A15 SnV3 (space group Pm-3n) by r2SCAN+SOC => unit cell volume (8 atoms) 120.2 Å³
PdTeI (space group P42/mmc) by r2SCAN+rVV10 => unit cell volume (Z = 4) 351.8 Å³
PtNiZr4Ge2Si2 (space group Cm) by DFT-HSE06 => unit-cell volume 336.7 Å³, number of formula units Z 2, volume per atom 16.83 Å³
BiTlS2 (space group P63/mmc) by DFT-r2SCAN => unit-cell volume (Z = 2) 218.2 Å³, volume per atom 27.27 Å³